First-principles data

Co$_5$Mn$_7$Po$_2$ (space group Amm2, orthorhombic) was studied in r²SCAN with spin-orbit coupling in second variation, where its r2SCAN orbital moment on the atom with the largest magnetic moment equals 0.047 μB.